First-principles data

crystal	space group	functional	result
Mg₂Ge₃O₈	#12	DFT (r2SCAN)	conventional cell volume (Z = 2) 269.4 Å³; volume per atom 10.36 Å³
HfNi4P2	P42/mnm	DFT-PBEsol	cell volume (Z = 2) 164.9 Å³
WCoPt	#44	DFT (LDA)	unit-cell volume (Z = 2) 79.44 Å³; volume per atom 13.24 Å³
Ba₂HfRuO₆	#225	DFT (r2SCAN)	conventional cell volume 543.6 Å³; number of formula units Z 4
BaYMgNbO₆	#1	DFT (r2SCAN)	unit-cell volume (Z = 1) 128.0 Å³
InB₃N₄	#187	rev-vdW-DF2	unit cell volume (8 atoms) 96.79 Å³
TlLaTe2	R-3m	r2SCAN+rVV10	conventional cell volume (hexagonal axes) 449.9 Å³; number of formula units Z 3; volume per atom 37.49 Å³
Tm₃GdCo₁₄B₆	#191	PBE+U	conventional cell volume 275.8 Å³; number of atoms in the cell 24